DFT results

## BaLaSi2 (Cmcm, orthorhombic)
r2SCAN results
unit cell volume (Z = 4): 474.9 Å³
volume per atom: 29.68 Å³